First-principles data

Q: What does PBEsol, harmonic give for Li2PtSb in F-43m (element: Sb)?
A: The 1D u_rms (Sb, 298 K, PBEsol) is 0.092 angstrom.

Q: What does PBEsol, harmonic give for RuRhSb₂ in P2₁/m, #11 (element: Sb)?
A: The 1D u_rms (Sb, 298 K, PBEsol) is 0.065 angstrom.